{"compound": "HfOSe", "space_group": "P4/nmm", "method": "r2SCAN+rVV10", "unit cell volume [Å³]": 87.42, "number of formula units Z": 2}
{"compound": "Sc3CuGa3", "space_group": "C2/m", "method": "r2SCAN", "unit cell volume [Å³]": 516.0, "number of formula units Z": 4}
{"compound": "K₂PbSnP₂", "space_group": "P3m1", "method": "PBEsol", "unit cell volume [Å³]": 178.0, "number of atoms in the cell": 6, "volume per atom [Å³]": 29.67}
{"compound": "Mg₃Ti₅C₂O₄", "space_group": "R3m", "method": "r2SCAN", "unit-cell volume (hexagonal axes, 42 atoms) [Å³]": 459.1}
{"compound": "diamond-cubic Ge", "method": "PBE", "volume of the conventional unit cell (8 atoms) [Å³]": 191.8, "volume per atom [Å³]": 23.98}
{"compound": "Sn6Te5", "space_group": "C2/m", "method": "PET-OMAD-S (machine-learned potential)", "unit-cell volume (22 atoms) [Å³]": 667.3, "volume per atom [Å³]": 30.33}
{"compound": "Mo3VSe3Te5", "space_group": "P3m1", "method": "rev-vdW-DF2", "unit cell volume (12 atoms) [Å³]": 281.0}
{"compound": "Sc2AlGaN4", "space_group": "Pmmm", "method": "PBEsol", "cell volume V [Å³]": 81.60, "number of atoms in the cell": 8, "volume per atom [Å³]": 10.20}
{"compound": "Ga₄PN₃", "space_group": "P6₃mc", "method": "PET-MAD-S 1.6 (machine-learned potential)", "conventional cell volume [Å³]": 212.8, "number of atoms in the cell": 16}
{"compound": "Zr4Ti2NbBi", "space_group": "Amm2", "method": "r2SCAN+SOC", "cell volume (16 atoms) [Å³]": 339.2}
{"compound": "In₅AlP₆", "space_group": "C2/m", "method": "PBEsol", "unit cell volume (Z = 2) [Å³]": 470.4}
{"compound": "Ag5SnSb", "space_group": "P4/mmm", "method": "PBEsol", "unit cell volume [Å³]": 140.6, "number of atoms in the cell": 7}
{"compound": "Be₄Si₂O₇(OH)₂", "space_group": "Imm2", "method": "r2SCAN+rVV10", "unit cell volume [Å³]": 333.9, "number of atoms in the cell": 34}
{"compound": "FeIr₃", "space_group": "Pm3̄m", "method": "r2SCAN", "unit cell volume [Å³]": 55.12, "number of atoms in the cell": 4}
{"compound": "MoWS2Se2", "space_group": "P3m1", "method": "PBE+D3(BJ)", "unit cell volume [Å³]": 222.4, "number of atoms in the cell": 12}
{"compound": "LaSn3Si3", "space_group": "P4/nmm", "method": "r2SCAN", "cell volume [Å³]": 329.1, "number of atoms in the cell": 14}
{"compound": "Na₃HgF₅", "space_group": "Cmmm", "method": "r2SCAN", "cell volume [Å³]": 501.1, "number of formula units Z": 4}
{"compound": "Gd3Mg3HgGa2", "space_group": "P-62m", "method": "r2SCAN", "conventional cell volume [Å³]": 211.3, "number of formula units Z": 1}
{"compound": "LaCuAl₃", "space_group": "Fmm2", "method": "LDA", "conventional cell volume [Å³]": 373.7, "number of formula units Z": 4}
{"compound": "La3GeSe2", "space_group": "Immm", "method": "r2SCAN+rVV10", "cell volume (12 atoms) [Å³]": 349.3}
{"compound": "SbInO₃", "space_group": "Pna2₁", "method": "r2SCAN", "cell volume V [Å³]": 276.6, "number of formula units Z": 4}
{"compound": "Sn₅Te₆", "space_group": "R3̄m", "method": "r2SCAN", "unit cell volume (hexagonal axes, 33 atoms) [Å³]": 1080}
{"compound": "ScIn₂Ga₂N₅", "space_group": "R3m", "method": "r2SCAN", "unit-cell volume (hexagonal axes) [Å³]": 412.0, "number of formula units Z": 3}
{"compound": "LuAl3C3", "space_group": "Pbca", "method": "r2SCAN", "cell volume V [Å³]": 677.6, "number of atoms in the cell": 56, "volume per atom [Å³]": 12.10}